Calculated properties

NiPdSi$_2$ in P2$_1$/m, monoclinic / DFT (r2SCAN) / average Ni vibrational frequency ω$_{av}$: 193 cm^-1 / average Pd vibrational frequency ω$_{av}$: 150 cm^-1 / average Si vibrational frequency ω$_{av}$: 293 cm^-1
La$_5$Nb$_2$O$_{12}$ in C2/m, monoclinic / DFT (r2SCAN) / average La vibrational frequency ω$_{av}$: 139 cm^-1 / average Nb vibrational frequency ω$_{av}$: 231 cm^-1 / average O vibrational frequency ω$_{av}$: 375 cm^-1
Cs$_3$LaI$_6$ in P4$_2$/m, tetragonal / r²SCAN+rVV10 / average Cs vibrational frequency ω$_{av}$: 47 cm^-1 / average La vibrational frequency ω$_{av}$: 106 cm^-1 / average I vibrational frequency ω$_{av}$: 61 cm^-1
MgCrF6 in R-3 / r²SCAN+U / average Mg vibrational frequency ω$_{av}$: 324 cm^-1 / average Cr vibrational frequency ω$_{av}$: 389 cm^-1 / average F vibrational frequency ω$_{av}$: 315 cm^-1
Y$_3$C$_4$ in P4/mnc, tetragonal / DFT (r2SCAN) / average Y vibrational frequency ω$_{av}$: 166 cm^-1 / average C vibrational frequency ω$_{av}$: 550 cm^-1
TeO$_2$ in Ima2, orthorhombic / DFT (r2SCAN) / average Te vibrational frequency ω$_{av}$: 173 cm^-1 / average O vibrational frequency ω$_{av}$: 392 cm^-1
Sr$_2$MnS$_3$ in Pnma, orthorhombic / DFT (r2SCAN) / average Sr vibrational frequency ω$_{av}$: 112 cm^-1 / average Mn vibrational frequency ω$_{av}$: 176 cm^-1 / average S vibrational frequency ω$_{av}$: 213 cm^-1
CaIn$_2$ in P6$_3$/mmc, hexagonal / DFT (r2SCAN) / average Ca vibrational frequency ω$_{av}$: 151 cm^-1 / average In vibrational frequency ω$_{av}$: 105 cm^-1